Calculated properties

Calculations on orthorhombic KHf2Te6 in Amm2, No. 38 with r²SCAN+rVV10 yield a theoretical density of 6.91 g/cc, a formation energy with respect to competing phases of 21 meV atom⁻¹, an E_coh per atom of 4.13 eV/atom and a density of states at the Fermi level of 0.12 per eV per atom.

With DFT (r2SCAN), we obtain for tetragonal V2FeCo in P4/mmm, No. 123 a ρλ along the worst axis of 9.83 ×10⁻¹⁶ Ω m² and a charge-current spin polarization P_j of -16 %.